First-principles data

silicon-I by MS2 → volume of the unit cell (8 atoms) 160.7 Å³